According to r2SCAN+U, Co2Mn3O8 (Pmn21) (at 300 K) has a median free path (heat carriers) of 80 nm, a median speed (heat carriers) of 3.9 km/s and a median lifetime (heat carriers) of 18 ps.

According to r2SCAN, As2 Ba1 O8 Zn2 (R3̄, no. 148) (600 K) has a median free path (heat carriers) of 5.7 nm, a median speed (heat carriers) of 2.4 km/s and a median lifetime (heat carriers) of 2.4 ps.

According to r2SCAN, RuGa3 (P42/mnm) (at 600 K) has a median free path (heat carriers) of 24 nm, a median speed (heat carriers) of 2.5 km/s and a median lifetime (heat carriers) of 7.6 ps.

According to r2SCAN, Ti2Ni2SnSb (I-42d) (at 600 K) has a median free path (heat carriers) of 30 nm, a median speed (heat carriers) of 2.9 km/s and a median lifetime (heat carriers) of 10 ps.

At the r2SCAN level, Rh3 S4 V1 (P4̄3m, no. 215) (600 K) shows a median free path (heat carriers) of 9.5 nm, a median speed (heat carriers) of 2.7 km/s and a median lifetime (heat carriers) of 3.2 ps.

At the r2SCAN+rVV10 level, Ge1 Ni1 Se3 (C2/m, no. 12) (600 K) shows a median free path (heat carriers) of 16 nm, a median speed (heat carriers) of 2.4 km/s and a median lifetime (heat carriers) of 5.7 ps.

According to r2SCAN, wurtzite GaN (P63mc) (at 600 K) has a median free path (heat carriers) of 140 nm, a median speed (heat carriers) of 4.0 km/s and a median lifetime (heat carriers) of 27 ps.

At the r2SCAN level, La2YScS6 (P21/c) (at 300 K) shows a median free path (heat carriers) of 27 nm, a median speed (heat carriers) of 2.2 km/s and a median lifetime (heat carriers) of 10 ps.